Simulation summary

According to optB86b-vdW, ordered Cd0.25Hg0.75Te (space group I-42m) (remark: doubtful: it includes the strain energy of another functional's geometry) has an E_f of -0.14 eV/atom.
According to DFT-LDA, a sheet of SnAsSe3 (two layers, turned 180°, Se over Se) has a density of states within about 0.2 eV of the Fermi energy of 0.527 states/eV per atom.
At the r²SCAN+rVV10 with HSE06 band edges level, F replacing S (F_S) in Cd4TeSeS2 (space group I-42m) (in the growth that favours it most) (remark: further charges may be stable) shows a defect formation energy at mid-gap of 0.62 eV.
According to HISS, a (100)-oriented InGa4As2Sb3 surface (space group I-4m2) (4.3 Å film) has a surface electron affinity χ of 3.89 eV.